Calculated properties

We ran r2SCAN on Al1 La12 Ni5 (Immm, orthorhombic) and found that its calculated VBM–CBM gap is 0.0 eV.
We ran HSE06 on Bi2 Se4 Sr1 (Cmcm, orthorhombic) and found that its calculated VBM–CBM gap is 1.2 eV.
We ran r2SCAN+rVV10 on Ge1 O6 S1 Sr1 (P312, trigonal) and found that its calculated VBM–CBM gap is 4.5 eV.
When Ag1 Bi6 O20 P4 (P-1, triclinic) is calculated with HSE06, the calculated VBM–CBM gap is 1.8 eV.
When Al1 Bi1 Nb1 O8 Ta1 (P2, monoclinic) is calculated with r2SCANh, the calculated VBM–CBM gap is 3.5 eV.
We ran HSE06 on AuScOSe (P2221) and found that its calculated VBM–CBM gap is 2.2 eV.
We ran r2SCAN on Hg3ZnTe4 (I-42m) and found that its calculated VBM–CBM gap is 0.0 eV.
When Bi4 I2 O5 (P21, monoclinic) is calculated with HSE06, the calculated VBM–CBM gap is 3.2 eV. When Bi4 I2 O5 (P21) is measured, the optical gap is 2.18 eV (monoclinic, previously reported value).